When CaPd5Au6 in Cmmm is calculated with DFT (r2SCAN), the calculated band gap with spin-orbit coupling is 0.00 eV.

When the (110) face of hardystonite (Ca2ZnSi2O7) (SiO termination above 2 O, from the bulk band edges) is calculated with DFT (r2SCAN), the surface ionization energy is 6.63 eV.

When CB electrons in PdP2 in C2/c is calculated with r²SCAN + spin-orbit coupling (remark: The undoped crystal's own electrons and holes change the coefficient by 10 μV/K or more up to 10¹⁸ per cm³ at 600 K and up to 10¹⁹ at 900 K, and the second set's often at heavier doping and lower temperature too. Those values hang on the gap, and on giving electrons and holes the same relaxation time. r2SCAN usually makes a gap too narrow. HSE06 gives these bands a gap of 0.99 eV), the Seebeck coefficient at 300 K (doping 1e+18 per cm³) is -423 μV/K, the Seebeck coefficient at 300 K (doping 1e+19 per cm³) is -236 μV/K, the Seebeck coefficient at 300 K (doping 1e+20 per cm³) is -115 μV/K and the Seebeck coefficient at 300 K (doping 1e+21 per cm³) is -42 μV/K.

When NaSmF4 in P1 is calculated with DFT (r2SCAN), the volume is 12.7 Å³/atom.

We ran DFT (r2SCAN) on Sr2Cu2In3 in C2/m and found that its absorption of a small sphere in water (400 to 700 nm) is 20 μm²/μm³ and its absorption of a small sphere in water (700 to 1350 nm) is 4.7 μm²/μm³.

When a nitrogen atom occupying an oxygen lattice site in K2TeO3 in P-3 (defect formation energy minimized over growth conditions) is calculated with r²SCAN with HSE06 band edges, the formation energy with Fermi level at valence band top (charge 0) is 3.88 eV and the formation energy with Fermi level at valence band top (charge -1) is 6.45 eV.

When MnGe2Se4 in R-3m is calculated with r²SCAN+rVV10, the barrier to sliding is 1.38 meV/Å² and the barrier to sliding, at the harder gap if there are two is 1.38 meV/Å².

When Sc3TaMn8 in P1 is calculated with DFT (r2SCAN), the elastic constant (C44) is 70.3 GPa, the elastic constant (C55) is 68.6 GPa, the elastic constant (C66) is 77.1 GPa, the elastic constant (C14) is -8.1 GPa, the elastic constant (C15) is 0.6 GPa and the elastic constant (C16) is -0.9 GPa.

We ran DFT (r2SCAN) on Pb3ZrTi2O9 in Pmm2 and found that its largest longitudinal e is 6.15 C/m², its largest longitudinal d is 95.1 pC/N, its largest shear d is 207 pC/N, its size of hydrostatic d is 46.5 pC/N, its largest longitudinal g is 216 mV m/N and its largest thickness coupling k2 is 44.3 %.

When Tl2Au4S3 in Pmmn is calculated with DFT (r2SCAN), the shear modulus is 9.7 GPa, the Young's modulus is 26.0 GPa, the Poisson ratio is 0.34, the density is 9.69 g/cm³, the hydrostatic bulk modulus is 26.5 GPa and the universal anisotropy index is 0.64.

We ran DFT (r2SCAN) on CaMnSn in P4/nmm and found that its mean phonon frequency (Ca) is 155 cm-1, its mean phonon frequency (Mn) is 153 cm-1 and its mean phonon frequency (Sn) is 112 cm-1.

When KBa2Nb3O10 in P4/mmm is calculated with DFT (r2SCAN), the energy above hull is 26 meV/atom, the cohesive energy is 6.32 eV/atom and the density is 5.12 g/cm³.

We ran HISS on Ag3PS4 in Pmn2_1 and found that its lowest optical phonon at the zone centre (negative if imaginary) is 32.90 cm⁻¹.

When Ba5Ru2O10 in C222_1 is calculated with DFT (r2SCAN), the highest mode slope is 5.5 cm-1/GPa, the highest mode Gruneisen parameter is 0.61, the least Gruneisen parameter of modes from 50 cm-1 is -0.2 and the bulk modulus is 82 GPa.

When YPd8Au2 in C2/m is calculated with DFT (r2SCAN) (remark: metallic, and in good metals electrons carry most of the heat), the bulk over shear modulus is 3.30, the longitudinal sound speed is 4.23 km/s, the transverse sound speed is 1.97 km/s, the mean sound speed is 2.21 km/s, the Debye temperature is 260 K and the minimum lattice thermal conductivity is 0.71 W/(m K).

We ran r²SCAN+rVV10 on NaGeI3 in P2_1/m and found that its calculated least direct gap is 2.48 eV and its calculated band gap with spin-orbit coupling is 2.24 eV.

When Se55Sb40S5 glass is calculated with r²SCAN+rVV10 (remark: a learned potential made the glass), the harmonic heat capacity (100 K) is 0.202 J/(g K), the harmonic heat capacity (150 K) is 0.232 J/(g K), the harmonic heat capacity (200 K) is 0.246 J/(g K), the harmonic heat capacity (250 K) is 0.253 J/(g K), the harmonic heat capacity (300 K) is 0.256 J/(g K) and the harmonic heat capacity (400 K) is 0.261 J/(g K).

We ran r²SCAN+rVV10 on InSbSe in Pm (T = 600 K) and found that its lattice thermal conductivity is 1.4 W/(m K), its isotopically pure lattice thermal conductivity is 1.4 W/(m K), its lattice thermal conductivity in 100 nm grains is 1.1 W/(m K), its lattice thermal diffusivity is 1.2 mm²/s, its isochoric heat capacity is 1.23 MJ/(m³ K) and its heat capacity weighted anharmonic linewidth percent of frequency is 2.4.

We ran DFT (r2SCAN) on ScGaAl in Pnma and found that its calculated band gap is 0.00 eV.

We ran DFT (r2SCAN) on a vacancy of As next to interstitial H in cubic BAs in F-43m (remark: v_As–H_i(0) can rearrange into a lower defect; v_As–H_i can rearrange into a lower defect) and found that its transition level above valence band (+1/0) is 0.19 eV.

We ran r²SCAN + spin-orbit coupling on InSbS in C2/m (remark: The undoped crystal's own electrons and holes change the coefficient by 10 μV/K or more up to 10¹⁸ per cm³ at 900 K, and the second set's often at heavier doping and lower temperature too. Those values hang on the gap, and on giving electrons and holes the same relaxation time. r2SCAN usually makes a gap too narrow. HSE06 gives these bands a gap of 1.34 eV) and found that its undoped conductivity over relaxation time (600 K) is 0.00011 ×10¹⁸ per Ω m s and its undoped conductivity over relaxation time (900 K) is 0.0073 ×10¹⁸ per Ω m s.

We ran r²SCAN with HSE06 band edges on the interface between YRh2 and BeTe(001) (remark: this method failed its lab check) and found that its electron barrier is 1.49 eV and its hole barrier is 0.92 eV.

When WFeNi2 in I-4m2 is calculated with DFT (r2SCAN), the net magnetic moment is 0.28 μB/atom.

When Cs2U3S8 in C2/m is calculated with r²SCAN+rVV10, the net spin moment (with spin-orbit coupling) is 1.86 μB per formula unit.